{"compound": "tetragonal IrInO₄", "space_group": "I4₁md", "method": "rMS-RPBEl", "volume of the conventional unit cell (Z = 4) [Å³]": 289.8}
{"compound": "SnGeTe2", "space_group": "Cm", "method": "DFT (PBEsol)", "volume of the conventional unit cell [Å³]": 227.3, "number of atoms in the cell": 8, "volume per atom [Å³]": 28.41}
{"compound": "zinc-blende BP", "space_group": "F-43m", "method": "PBE+D3", "remark": "doubtful", "volume of the conventional unit cell [Å³]": 92.47, "number of formula units Z": 4}
{"compound": "cubic CuTi₄AlSe₈", "space_group": "F4̄3m", "method": "PET-OMat-S (machine-learned potential)", "volume of the conventional unit cell (Z = 4) [Å³]": 1211}
{"compound": "tetragonal AgCuHgGeSe₄", "space_group": "I4̄", "method": "r2SCAN+rVV10", "volume of the conventional unit cell (Z = 2) [Å³]": 390.7}
{"compound": "orthorhombic KCNS", "space_group": "Pbcm", "method": "DFT (PBEsol)", "volume of the conventional unit cell [Å³]": 328.0, "number of atoms in the cell": 16}
{"compound": "suolunite (Ca₂Si₂O₅(OH)₂·H₂O)", "space_group": "Fdd2", "method": "r2SCAN meta-GGA", "volume of the conventional unit cell [Å³]": 1312, "number of formula units Z": 8}
{"compound": "orthorhombic Mg₃Hf₂ZrIr₃Al₃", "space_group": "Imm2", "method": "HSE06 hybrid DFT", "volume of the conventional unit cell (Z = 2) [Å³]": 391.3}
{"compound": "tetragonal YSbO₂F₂", "space_group": "P4̄m2", "method": "TM", "volume of the conventional unit cell [Å³]": 80.99, "number of atoms in the cell": 6}
{"compound": "monoclinic W₄Zn₃", "space_group": "C2/m", "method": "r2SCAN meta-GGA", "volume of the conventional unit cell [Å³]": 1292, "number of atoms in the cell": 84, "volume per atom [Å³]": 15.38}
{"compound": "orthorhombic Mn₃C", "space_group": "Pnma", "method": "DFT (PBE)", "volume of the conventional unit cell (Z = 4) [Å³]": 147.2}
{"compound": "orthorhombic Co₈InGeAl₆", "space_group": "Fmmm", "method": "DFT (PBEsol)", "volume of the conventional unit cell (64 atoms) [Å³]": 752.2, "volume per atom [Å³]": 11.75}
{"compound": "orthorhombic AgCuS", "space_group": "Cmcm", "method": "DFT (PBEsol)", "volume of the conventional unit cell [Å³]": 211.4, "number of atoms in the cell": 12}
{"compound": "cubic Nb₄Rh₄BiSb₃", "space_group": "P4̄3m", "method": "r2SCAN meta-GGA", "volume of the conventional unit cell (Z = 1) [Å³]": 241.2, "volume per atom [Å³]": 20.10}
{"compound": "tetragonal Mg₅InGa", "space_group": "P4/mmm", "method": "SevenNet-0 (machine-learned potential)", "volume of the conventional unit cell [Å³]": 161.2, "number of formula units Z": 1}
{"compound": "InSb2Se4", "space_group": "C2/m", "method": "rev-vdW-DF2", "volume of the conventional unit cell (14 atoms) [Å³]": 369.7}
{"compound": "tetragonal NaPaN₂", "space_group": "I4₁/amd", "method": "r2SCAN meta-GGA", "volume of the conventional unit cell (16 atoms) [Å³]": 237.6}
{"compound": "rhombohedral Cu₃AsSe₃S", "space_group": "R3m", "method": "HSE12", "volume of the conventional unit cell (hexagonal axes) [Å³]": 497.3, "number of formula units Z": 3, "volume per atom [Å³]": 20.72}
{"compound": "rhombohedral InGaSe₂", "space_group": "R3m", "method": "PBE+D3(BJ)", "volume of the conventional unit cell (hexagonal axes) [Å³]": 320.9, "number of formula units Z": 3}
{"compound": "chalcopyrite CuInSe2", "space_group": "I-42d", "method": "r2SCAN+rVV10", "volume of the conventional unit cell (16 atoms) [Å³]": 387.7}
{"compound": "trigonal InGa₃Te₃Se", "space_group": "P3m1", "method": "HSE06+D3", "volume of the conventional unit cell [Å³]": 246.4, "number of atoms in the cell": 8, "volume per atom [Å³]": 30.80}
{"compound": "LaNiBi", "space_group": "P63/mmc", "method": "r2SCAN meta-GGA", "volume of the conventional unit cell [Å³]": 150.2, "number of atoms in the cell": 6, "volume per atom [Å³]": 25.03}
{"compound": "rhombohedral Al₄C₃", "method": "r2SCAN meta-GGA", "volume of the conventional unit cell (hexagonal axes, Z = 3) [Å³]": 240.7}
{"compound": "trigonal TaMoC₂", "space_group": "P3̄m1", "method": "DFT-LDA", "volume of the conventional unit cell [Å³]": 42.95, "number of formula units Z": 1}
{"compound": "monoclinic Ti₂RuNiSi₂", "space_group": "P2₁/m", "method": "r2SCAN meta-GGA", "volume of the conventional unit cell (Z = 2) [Å³]": 164.4}
{"compound": "orthorhombic BN", "space_group": "Fmm2", "method": "DFT-LDA", "volume of the conventional unit cell (8 atoms) [Å³]": 69.95, "volume per atom [Å³]": 8.744}
{"compound": "monoclinic Ca₂InSi", "space_group": "P2₁/m", "method": "r2SCAN meta-GGA", "volume of the conventional unit cell [Å³]": 220.2, "number of formula units Z": 2}
{"compound": "Ag2Al", "space_group": "Cm", "method": "HSEsol", "volume of the conventional unit cell (Z = 4) [Å³]": 195.4}
{"compound": "tetragonal NaMgP", "space_group": "P4/nmm", "method": "r2SCAN meta-GGA", "volume of the conventional unit cell [Å³]": 126.8, "number of atoms in the cell": 6, "volume per atom [Å³]": 21.14}
{"compound": "CuAgCdSnS2Se2", "space_group": "P1", "method": "HSE06 hybrid DFT", "volume of the conventional unit cell [Å³]": 197.5, "number of formula units Z": 1, "volume per atom [Å³]": 24.69}
{"compound": "orthorhombic Be₃ZnTe₃S", "space_group": "Ima2", "method": "DFT (PBEsol)", "volume of the conventional unit cell (32 atoms) [Å³]": 682.4}
{"compound": "tetragonal Li₂PbPBi", "space_group": "P4mm", "method": "DFT (PBEsol)", "volume of the conventional unit cell [Å³]": 118.9, "number of formula units Z": 1}